First-principles data

We ran rVV10 on ZnSn3O4 (space group Amm2) and found that its unit cell volume is 295.0 Å³ and its number of formula units Z is 2. We ran r2SCAN on Ti2Ag (space group I4/mmm) and found that its unit cell volume is 102.4 Å³, its number of atoms in the cell is 6 and its volume per atom is 17.07 Å³. We ran PBEsol on fluorite-type NbH2 and found that its unit cell volume is 91.86 Å³, its number of atoms in the cell is 12 and its volume per atom is 7.655 Å³. We ran MACE-MPA-0 (machine-learned potential) on Zn2MgTe3 (space group P3m1) and found that its unit cell volume (Z = 2) is 377.6 Å³. When RuLa (space group Pm-3m) is calculated with PBE, the unit cell volume (Z = 1) is 45.18 Å³. We ran PET-MAD-S 1.6+D3(BJ) (machine-learned potential) on ZnCd5Se3Te3 (space group P3m1) and found that its unit cell volume (12 atoms) is 363.8 Å³. When WFeMg2O6 (space group P2_1/c) is calculated with r2SCAN+U, the unit cell volume is 210.8 Å³ and the number of atoms in the cell is 20. When AlPS4 (space group I-4) is calculated with PET-OMAD-S+D3(BJ) (machine-learned potential), the unit cell volume is 245.4 Å³ and the number of formula units Z is 2. We ran r2SCAN on Bi3Sn4Pd2 (space group R-3m) and found that its unit cell volume (hexagonal axes, 27 atoms) is 724.7 Å³. When NbLaO4 (space group Cmc2_1) is calculated with PBEsol, the unit cell volume (24 atoms) is 322.5 Å³ and the volume per atom is 13.44 Å³. When HgPbAg2Te4 (space group R-3m) is calculated with r2SCAN+rVV10, the unit cell volume (hexagonal axes) is 652.6 Å³, the number of formula units Z is 3 and the volume per atom is 27.19 Å³. We ran SCAN on AlGaAsSb (space group Pmm2) and found that its unit cell volume is 102.8 Å³ and its number of formula units Z is 1. We ran MACE-MPA-0 (machine-learned potential) on GaAlNP (space group Pmn21) and found that its unit cell volume (Z = 2) is 124.7 Å³. When L10 FeNi is calculated with PBEsol, the unit cell volume (Z = 1) is 21.49 Å³. We ran r2SCAN on La3Ag2Zn2Si4 (space group Immm) and found that its unit cell volume (22 atoms) is 466.8 Å³. When O3-ScNaO2 is calculated with MACE-MPA-0 (machine-learned potential), the unit cell volume (hexagonal axes) is 145.8 Å³, the number of atoms in the cell is 12 and the volume per atom is 12.15 Å³.